Within DFT-r2SCAN, ZnCuRh2 (space group P4/mmm) is found to have a unit cell volume of 52.12 Å³, a number of atoms in the cell of 4 and a volume per atom of 13.03 Å³.
Ru2Ti (space group Cmmm) was studied in DFT-PBEsol, where its unit cell volume (Z = 4) equals 168.6 Å³.
TiNbHfN3 (space group Imm2) was studied in vdW-DF-C09, where its volume of the unit cell equals 126.7 Å³, its number of formula units Z equals 2 and its volume per atom equals 10.56 Å³.
Within DFT-HSE06, CuTa5 (space group C2/m) is found to have a unit cell volume of 209.2 Å³ and a number of atoms in the cell of 12.
Sn2CuCo (space group P-3m1) was studied in DFT-PBEsol, where its cell volume V equals 68.96 Å³ and its number of atoms in the cell equals 4.
Within vdW-DF-cx, WZnBa2O6 (space group Fm-3m) is found to have a cell volume (40 atoms) of 530.8 Å³ and a volume per atom of 13.27 Å³.
BaCa2Zn2CdSn (space group R3m) was studied in DFT-PBEsol, where its unit cell volume (hexagonal axes, Z = 3) equals 588.2 Å³.
Within DFT-r2SCAN, Pm2Se3 (space group Pnma) is found to have a unit cell volume of 527.8 Å³ and a number of atoms in the cell of 20.
Within DFT-PBEsol, ZnCo4Ti3 (space group C2/m) is found to have a cell volume of 196.0 Å³ and a number of formula units Z of 2.
KCoNiF6 (space group Imma) was studied in PBE+U, where its cell volume V (Z = 4) equals 540.4 Å³ and its volume per atom equals 15.01 Å³.
AlYSi (space group Cmcm) was studied in DFT-r2SCAN, where its volume of the conventional unit cell (12 atoms) equals 235.0 Å³.
Within GFN1-xTB (tight binding), GaIn4P4As (space group Imm2) is found to have a volume of the conventional unit cell of 515.1 Å³ and a number of atoms in the cell of 20.
Al2Se2S (space group I4_1md) was studied in r²SCAN+rVV10, where its cell volume V equals 536.0 Å³, its number of formula units Z equals 4 and its volume per atom equals 26.80 Å³.
Within DFT-r2SCAN, GaCo4S8 (space group F-43m) is found to have a conventional cell volume (Z = 4) of 865.3 Å³.
Within DFT-r2SCAN, BeRu2Cr (space group Fm-3m) is found to have a unit cell volume of 187.9 Å³ and a number of atoms in the cell of 16.
Within DFT-PBEsol, BeSiCO (space group Pmm2) is found to have a unit-cell volume (Z = 1) of 35.73 Å³.
Within DFT-r2SCAN, VCr2N3 (space group P-62m) is found to have a unit cell volume (6 atoms) of 48.90 Å³.
Within DFT-PBEsol, Zn2Be2TeSe3 (space group C2) is found to have a volume of the conventional unit cell of 330.8 Å³ and a number of atoms in the cell of 16.
Within DFT-r2SCAN, CaMgScF7 (space group Imma) is found to have a cell volume of 564.8 Å³, a number of atoms in the cell of 40 and a volume per atom of 14.12 Å³.
Within PBE+U, V2InLiO7 (space group C2) is found to have a volume of the conventional unit cell of 306.0 Å³ and a number of atoms in the cell of 22.
Mn2RbSbTe (space group I4mm) was studied in r²SCAN+rVV10, where its conventional cell volume equals 296.5 Å³ and its number of formula units Z equals 2.
Cd3PI3 (space group P-3m1) was studied in r²SCAN+rVV10, where its conventional cell volume equals 449.0 Å³, its number of atoms in the cell equals 14 and its volume per atom equals 32.07 Å³.
Within DFT-PBE, NaLiYbIn4 (space group P-6m2) is found to have a unit cell volume of 177.3 Å³ and a number of atoms in the cell of 7.
rock-salt AlP (space group Fm-3m) was studied in DFT-PBEsol, where its volume of the unit cell (Z = 4) equals 127.5 Å³.